Simulation summary

When the (10-10) surface plane of rhombohedral Rh6CoFe7 [R-3] is calculated with DFT-r2SCAN, the surface energy is 2.34 J/m^2.

When the (101) surface plane of tetragonal ordered Ge0.25Si0.75 [P-4m2] is calculated with DFT-r2SCAN (remark: may be polar), the surface energy is 1.49 J/m^2.